First-principles data

Calculations on AgCuSn2S4 (silver copper tin sulfide) (Fmm2) with r2SCAN yield an absorption cross section per unit volume of a small sphere in water from 400 to 700 nm of 15 μm²/μm³ and an absorption cross section per unit volume of a small sphere in water from 700 to 1350 nm of 4.2 μm²/μm³.

Calculations on Pd2HfGe (palladium hafnium germanide) (Cmcm) with r2SCAN yield an absorption cross section per unit volume of a small sphere in water from 400 to 700 nm of 13 μm²/μm³ and an absorption cross section per unit volume of a small sphere in water from 700 to 1350 nm of 5.5 μm²/μm³.

Calculations on the Cu-Ag compound Cu3Ag (C2/m) with r2SCAN yield an absorption cross section per unit volume of a small sphere in water from 400 to 700 nm of 31 μm²/μm³ and an absorption cross section per unit volume of a small sphere in water from 700 to 1350 nm of 0.87 μm²/μm³.

Calculations on YScPdZn (F-43m) with r2SCAN yield an absorption cross section per unit volume of a small sphere in water from 400 to 700 nm of 29 μm²/μm³ and an absorption cross section per unit volume of a small sphere in water from 700 to 1350 nm of 8.3 μm²/μm³.

With r2SCAN, we obtain for the La-Pt-Zn compound LaPt4Zn (Cmmm) an absorption cross section per unit volume of a small sphere in water from 400 to 700 nm of 15 μm²/μm³ and an absorption cross section per unit volume of a small sphere in water from 700 to 1350 nm of 4.9 μm²/μm³.

Calculations on LaAuAs (lanthanum gold arsenide) (P3m1) with r2SCAN yield an absorption cross section per unit volume of a small sphere in water from 400 to 700 nm of 13 μm²/μm³ and an absorption cross section per unit volume of a small sphere in water from 700 to 1350 nm of 4.9 μm²/μm³.

With r2SCAN, we obtain for Ti2SnN (R3m) an absorption cross section per unit volume of a small sphere in water from 400 to 700 nm of 14 μm²/μm³ and an absorption cross section per unit volume of a small sphere in water from 700 to 1350 nm of 6.4 μm²/μm³.

Calculations on La8Ga2Sb (lanthanum gallium antimonide) (C2/m) with r2SCAN yield an absorption cross section per unit volume of a small sphere in water from 400 to 700 nm of 17 μm²/μm³ and an absorption cross section per unit volume of a small sphere in water from 700 to 1350 nm of 4.0 μm²/μm³.

With r2SCAN+rVV10, we obtain for AgAuSb4 (P21/c) an absorption cross section per unit volume of a small sphere in water from 400 to 700 nm of 10 μm²/μm³ and an absorption cross section per unit volume of a small sphere in water from 700 to 1350 nm of 3.5 μm²/μm³.

Calculations on the Ir-Ti-Al compound Ir2TiAl (I4/mmm) with r2SCAN yield an absorption cross section per unit volume of a small sphere in water from 400 to 700 nm of 7.6 μm²/μm³ and an absorption cross section per unit volume of a small sphere in water from 700 to 1350 nm of 3.8 μm²/μm³.

With r2SCAN, we obtain for the Sr-Pd-In compound Sr4Pd2In3 (C2/m) an absorption cross section per unit volume of a small sphere in water from 400 to 700 nm of 35 μm²/μm³ and an absorption cross section per unit volume of a small sphere in water from 700 to 1350 nm of 5.4 μm²/μm³.

With r2SCAN, we obtain for the Ca-La-Mg compound Ca5LaMg6 (Immm) an absorption cross section per unit volume of a small sphere in water from 400 to 700 nm of 32 μm²/μm³ and an absorption cross section per unit volume of a small sphere in water from 700 to 1350 nm of 7.4 μm²/μm³.

Calculations on MgPd6Ga5 (Cmmm) with r2SCAN yield an absorption cross section per unit volume of a small sphere in water from 400 to 700 nm of 32 μm²/μm³ and an absorption cross section per unit volume of a small sphere in water from 700 to 1350 nm of 2.7 μm²/μm³.

Calculations on the Pd-Pt-Ag compound PdPt4Ag (P4/mmm) with r2SCAN yield an absorption cross section per unit volume of a small sphere in water from 400 to 700 nm of 13 μm²/μm³ and an absorption cross section per unit volume of a small sphere in water from 700 to 1350 nm of 2.4 μm²/μm³.

Calculations on Ti3IrAl2N (titanium iridium aluminum nitride) (Fd-3m) with r2SCAN yield an absorption cross section per unit volume of a small sphere in water from 400 to 700 nm of 18 μm²/μm³ and an absorption cross section per unit volume of a small sphere in water from 700 to 1350 nm of 5.5 μm²/μm³.

Calculations on Sc3Ru3Sn2Si (scandium ruthenium tin silicide) (P-62m) with r2SCAN yield an absorption cross section per unit volume of a small sphere in water from 400 to 700 nm of 11 μm²/μm³ and an absorption cross section per unit volume of a small sphere in water from 700 to 1350 nm of 2.7 μm²/μm³.